Au3Co5 (space group Cmmm) by r2SCAN -> ΔHf 0.18 eV/atom